{"compound": "ZrNb6C", "space_group": "I4/mmm", "method": "r2SCAN+rVV10", "formation energy [eV/atom]": -0.22}
{"compound": "HfZrTiN3", "space_group": "I4mm", "method": "SevenNet-0 (machine-learned potential)", "formation energy [eV/atom]": -1.76}
{"compound": "Li2CrCl4", "space_group": "Cmmm", "method": "r2SCAN+rVV10", "formation energy [eV/atom]": -1.82}
{"compound": "NbRhSn", "space_group": "P6_3/mmc", "system": "spin-unpolarized", "method": "r2SCAN", "formation energy [eV/atom]": -0.40}
{"compound": "Cs2PdBi2", "space_group": "Cmcm", "method": "r2SCAN+rVV10", "formation energy [eV/atom]": -0.51}
{"compound": "BiSn7F32", "space_group": "P4/mmm", "method": "optB86b-vdW", "formation energy [eV/atom]": -2.40}
{"compound": "NiAgCu2", "space_group": "P4/mmm", "method": "r2SCAN", "formation energy [eV/atom]": 0.17}
{"compound": "FeVO3", "space_group": "R-3", "method": "r2SCAN+U", "formation energy [eV/atom]": -2.12}